- RbKAgBr3 [#11]: r²SCAN+rVV10 unit-cell volume 418.4 Å³, number of atoms in the cell 12
- GaAlBP3 [#156]: PBEsol unit-cell volume 103.8 Å³, number of formula units Z 1
- Ga2AsSb [Cm]: HSE06 unit-cell volume 413.0 Å³, number of atoms in the cell 16
- Ta3Nb4N7 [#139]: PBE unit-cell volume 302.9 Å³, number of formula units Z 2
- In3GaS4 [#121]: PBE unit-cell volume (16 atoms) 410.6 Å³
- NaMnAs [P4/nmm]: r²SCAN unit-cell volume (Z = 2) 123.0 Å³, volume per atom 20.50 Å³
- CaGa2Se2S2 [R-3m]: r²SCAN+rVV10 unit-cell volume (hexagonal axes) 510.7 Å³, number of atoms in the cell 21
- TiCo2Al [P4/mmm]: PBEsol unit-cell volume 47.98 Å³, number of atoms in the cell 4
- Gd3Ni6Al2 [Im-3m]: r²SCAN unit-cell volume (Z = 4) 708.4 Å³
- Al4Si3GeO14 [#166]: rigid-ion Morse (force field) unit-cell volume (hexagonal axes, 66 atoms) 587.9 Å³
- Ca8Se7 [Fm-3m]: r²SCAN unit-cell volume (Z = 4) 1653 Å³
- CaNi2As2 [P4/nmm]: PET-OMAD-S (machine-learned potential) unit-cell volume (Z = 2) 160.0 Å³